Task: estimate the MACE-MPA-0 (machine-learned potential) result for BaSiTeO6 (space group P-6c2).
Answer: volume of the unit cell (18 atoms) 259.7 Å³

Task: estimate the PET-OMAD-S (machine-learned potential) result for NbPtGa (space group F-43m, cubic).
Answer: unit cell volume 216.3 Å³, number of atoms in the cell 12 and volume per atom 18.03 Å³

Task: estimate the r²SCAN+U result for Ni2MoO5 (space group Ama2, orthorhombic).
Answer: unit-cell volume 371.2 Å³, number of formula units Z 4 and volume per atom 11.60 Å³

Task: estimate the DFT-PBEsol result for InMnVBr6 (space group P312).
Answer: volume of the unit cell 261.6 Å³ and number of formula units Z 1